DFT results

[r²SCAN+rVV10] CuSiO3 in Pmma: electron mass (along a) = 5.2 m_e, electron mass (along b) = 15 m_e
[r²SCAN+rVV10] NaLiHgBr4 (sodium lithium mercury bromide) in Imma: electron mass (along a) = 0.27 m_e, electron mass (along c) = 0.30 m_e, electron mass (along b) = 0.32 m_e
[r²SCAN+rVV10] BePH3 in C2: electron mass (at 17° from a) = 0.64 m_e, electron mass (along b) = 0.75 m_e, electron mass (at 17° from the normal to the ab plane) = 0.83 m_e
[r²SCAN] CaAgGaF6 (calcium silver gallium fluoride) in P-31c: electron mass (in the ab plane) = 0.55 m_e, electron mass (along c) = 0.57 m_e
[r²SCAN] LaBiO4 (lanthanum bismuth oxide) in I4_1/a: electron mass (in the ab plane) = 0.51 m_e, electron mass (along c) = 0.55 m_e
[r²SCAN+rVV10] Sr3AsN in C2/m: electron mass (at 24° from [10−1]) = 0.10 m_e, electron mass (along b) = 0.26 m_e, electron mass (at 11° from [101]) = 0.51 m_e
[r²SCAN] Ca3Zr2O7 (calcium zirconium oxide) in Cmcm: electron mass (along c) = 0.48 m_e, electron mass (along b) = 0.58 m_e, electron mass (along a) = 7.1 m_e
[r²SCAN+rVV10] NaSr3Cl7 (sodium strontium chloride) in Cmcm: electron mass (along a) = 0.44 m_e, electron mass (along b) = 0.44 m_e, electron mass (along c) = 0.50 m_e
[r²SCAN] Ba4La2Ti3Nb2O18 in R-3m: electron mass (in the ab plane) = 1.3 m_e
[r²SCAN] K3ReO2(CN)4 in P-1: electron mass (at 6° from c) = 6.7 m_e, electron mass (at 10° from [1−10]) = 14 m_e, electron mass (at 22° from [111]) = 26 m_e
[r²SCAN+rVV10] C12H10O2S2 in P2_1/c: electron mass (along b) = 0.88 m_e, electron mass (along c) = 2.2 m_e, electron mass (normal to the bc plane) = 48 m_e
[r²SCAN] Pb2ZrTiO6 (lead zirconium titanium oxide) in Cc: electron mass (at 14° from c) = 2.2 m_e, electron mass (along b) = 4.8 m_e, electron mass (at 14° from the normal to the bc plane) = 4.8 m_e
[r²SCAN] CsRb2Al3F12 (cesium rubidium aluminum fluoride) in R-3m: electron mass (in the ab plane) = 0.51 m_e, electron mass (along c) = 0.60 m_e
[r²SCAN] SrLa2WO7 in P21/c: electron mass (at 6° from the normal to the bc plane) = 2.8 m_e, electron mass (along b) = 4.0 m_e, electron mass (at 6° from c) = 4.5 m_e
[r²SCAN+rVV10] C8H7NO3S in P2_1/m: electron mass (at 3° from the normal to the bc plane) = 5.4 m_e, electron mass (along b) = 5.8 m_e, electron mass (at 3° from c) = 14 m_e
[r²SCAN] KHoP4O12 in C2/c: electron mass (along b) = 0.50 m_e, electron mass (at 18° from a) = 0.52 m_e, electron mass (at 18° from the normal to the ab plane) = 0.56 m_e